{"formula": "Sr3LaAl3TaO12", "sg": "Amm2", "xc": "r²SCAN", "Sr 4d partial density of states at the Fermi level per eV per Sr atom": 0.035, "La 5d partial density of states at the Fermi level per eV per La atom": 0.048, "La 4f partial density of states at the Fermi level per eV per La atom": 0.032, "Al 3p partial density of states at the Fermi level per eV per Al atom": 0.006, "Ta 5d partial density of states at the Fermi level per eV per Ta atom": 0.006, "O 2p partial density of states at the Fermi level per eV per O atom": 0.41}
{"formula": "SbSe2S3F", "sg": "P1", "xc": "HSE06+D3(BJ)", "average volume per atom [A^3/atom]": 24}
{"formula": "Bi3InS6", "sg": "P21/m", "xc": "HSE06+D3", "calculated minimum vertical gap between the valence and conduction bands [eV]": 1.77, "calculated Eg (with SOC) [eV]": 1.34, "theoretical density [g/cc]": 6.78, "energy above the convex hull of competing phases [meV per atom]": 45}
{"formula": "L21 Co2GeMn", "xc": "r²SCAN", "theoretical density [g/cc]": 8.87, "energy above the convex hull of competing phases [meV per atom]": -44, "atomization energy per atom [eV/atom]": 4.40, "DOS at the Fermi level [per eV per atom]": 0.31}
{"formula": "Na2S3Sb2Se", "sg": "R-3m", "xc": "PET-OMAD-S (machine-learned potential)", "ΘD (elastic) [K]": 276.2}
{"formula": "AlO4V(112)", "sg": "I-4", "case": "terminated by half a plane of O, with 2 O and AlV beneath and, on the other side, terminated by half a plane of O, with AlV beneath", "xc": "r²SCAN", "surface energy γ̄ (mean of top and bottom surfaces) [J m⁻²]": 0.84, "offset of occupied surface levels above the VB edge [eV]": 0.55, "average isotropic surface stress (positive = tensile) [N/m]": -0.2}
{"formula": "AgInMg2Se4", "sg": "I-42m", "xc": "r²SCAN", "remark": "signs depend on the cell's orientation", "frequency-doubling coefficient d14 [pm/V]": -11.7}
{"formula": "C2H2AgClN2S2(010)", "sg": "P212121", "case": "H-terminated, with S, N and C beneath", "xc": "r²SCAN+rVV10", "specific surface energy [J m⁻²]": 0.3}